First-principles data

yttrium rhenium silicide (YRe4Si2) (space group #136), point defect Ge_Si, 1-in-8 replacement | BEEF-vdW | near-Fermi-level density of states (DOS, window half-width ≈ 0.4 eV) 0.487 states/eV per atom
cobalt platinum nickel silicide (CoPt2Ni3Si6) (space group #99), under uniaxial strain of -1% in the [110] direction | PBEsol | near-Fermi-level density of states (DOS, window half-width ≈ 0.4 eV) 0.296 states/eV per atom | strain energy 1.164 meV/atom | uniaxial normal stress (compression negative) -3.014 GPa
Sc2CoAl8 intermetallic (space group #123), neutral point defect C_i, supercell size: 33 atoms | r2SCAN+rVV10 | near-Fermi-level density of states (DOS, window half-width ≈ 0.4 eV) 0.287 states/eV per atom
Mn3Pb intermetallic (space group #99) | r2SCAN | near-Fermi-level density of states (DOS, window half-width ≈ 0.4 eV) 0.718 states/eV per atom | max. atomic spin moment ms 3.948 Bohr magnetons
CoNiGa2 (space group P4/mmm), 1 + 1 superlattice | PBEsol | near-Fermi-level density of states (DOS, window half-width ≈ 0.4 eV) 0.518 states/eV per atom
ZrTiNi4 intermetallic (space group #65) | PBEsol | near-Fermi-level density of states (DOS, window half-width ≈ 0.4 eV) 0.905 states/eV per atom
YPd2SiP (space group I4mm) | MN15-L | near-Fermi-level density of states (DOS, window half-width ≈ 0.4 eV) 0.344 states/eV per atom
Sr2MgAu3Al4 intermetallic (space group #115), neutral point defect Au_Al (site 2 of 3), supercell size: 30 atoms | HSE06 | near-Fermi-level density of states (DOS, window half-width ≈ 0.4 eV) 0.419 states/eV per atom